Simulation summary

Formula  Symmetry  Method  Volume per atom [Å³ per atom]
In2Al2NSb3  Pmm2  PET-OMat-S (machine-learned potential)  26.6